AcSbS3 [P21/m, no. 11] / r2SCAN+rVV10 / computed direct band gap: 2.23 eV / computed fundamental gap including spin–orbit effects: 2.11 eV
Cs2SiSeS2 [C2/m, no. 12] / HSE06 hybrid DFT / computed direct band gap: 3.83 eV / computed fundamental gap including spin–orbit effects: 3.70 eV
LiAg2ScF6 [P21/c, no. 14] / HSE06 hybrid DFT / computed direct band gap: 4.50 eV / computed fundamental gap including spin–orbit effects: 4.35 eV / computed minimum direct band gap with spin-orbit coupling: 4.35 eV
NaPdIO6 [P-31c, no. 163] / HSE06 hybrid DFT / computed direct band gap: 3.45 eV / computed fundamental gap including spin–orbit effects: 3.43 eV / computed minimum direct band gap with spin-orbit coupling: 3.43 eV
NaBa4Ga2B8O18Br3 [P42nm, no. 102] / HSE06 hybrid DFT / computed direct band gap: 4.83 eV / computed fundamental gap including spin–orbit effects: 4.81 eV
Sr3B2S6 [C2/m, no. 12] / r2SCAN meta-GGA / computed direct band gap: 2.71 eV
Bi4PdO5(SO4)2 [P-4] / HSE06 hybrid DFT / computed direct band gap: 2.30 eV
Sr3Ga2P4 [C2/c, no. 15] / HSE06 hybrid DFT / computed direct band gap: 1.85 eV
Ag2ZnGeS4 [I-42m] / HSE06 hybrid DFT / computed direct band gap: 1.75 eV [experiment: band gap = 2.5 eV (tetragonal)]
LiBiO2 [P4/nmm, no. 129] / HSE06 hybrid DFT / computed direct band gap: 1.67 eV / computed fundamental gap including spin–orbit effects: 1.39 eV / computed minimum direct band gap with spin-orbit coupling: 1.39 eV
BaP2TeO8 [R32, no. 155] / HSE06 hybrid DFT / computed direct band gap: 4.51 eV / computed fundamental gap including spin–orbit effects: 4.04 eV / computed minimum direct band gap with spin-orbit coupling: 4.16 eV
RbTl2AlF6 [R-3m, no. 166] / r2SCAN meta-GGA / computed direct band gap: 5.06 eV / computed fundamental gap including spin–orbit effects: 4.84 eV
Sr3Al2P4 [C2/c, no. 15] / HSE06 hybrid DFT / computed direct band gap: 1.97 eV
CsLi2P [Pmmn, no. 59] / HSE06 hybrid DFT / computed direct band gap: 1.65 eV / computed fundamental gap including spin–orbit effects: 1.65 eV
Ca2ZrTiGe2O10 [P-1, no. 2] / HSE06 hybrid DFT / computed direct band gap: 5.13 eV / computed fundamental gap including spin–orbit effects: 4.99 eV / theoretical density: 4.30 g/cm³ / energy relative to competing phases: 3 meV/atom
Ba4Mg(CN2)4F2 [P21/c, no. 14] / HSE06 hybrid DFT / computed direct band gap: 4.98 eV / computed fundamental gap including spin–orbit effects: 4.96 eV